Simulation summary

Y2Mn2NiSi3 [P4/nmm] was studied in PBEsol (remark: the magnetic order is undecided), where its net magnetic moment per formula unit equals 0.00 μB.
Within r2SCAN+U, EuMnTeO6 [P312] is found to have a net magnetic moment of 10.00 μB/formula unit.
WOs [Cmcm] was studied in PBE, where its magnetic moment equals 0.00 μB/formula unit.
Sr2MgZnF8 [Cm] was studied in r2SCAN+rVV10, where its magnetic moment equals 0.00 μB per formula unit.